## tetragonal Rh₅Ag (space group P4/mmm), P = 4 GPa
MACE-MPA-0 (machine-learned potential) results
lowest q = 0 optical phonon frequency ν_opt (minus sign if imaginary): 77.39 cm-1

## Ti2WFe5B2 (space group P4/mbm)
DFT-r2SCAN results
total solar absorptance of an opaque surface: 41 %
luminous transmittance T_lum for a 10 nm thin film: 9 %
width of the hyperbolic region: 0.00 eV
mean imaginary part of the interband dielectric function from 800 to 2500 nm: 21